Simulation summary

crystal  space group  theory  remark  excess enthalpy over a mechanical mixture of P4/mmm Mg3Zn2Sn and P4/mmm Cd3Zn2Sn [meV atom⁻¹]
Mg-Cd-Zn-Sn compound Mg3Cd3Zn4Sn2  I4/mmm  HISS  doubtful: the cell and its end members may not have kept one structure  -15.79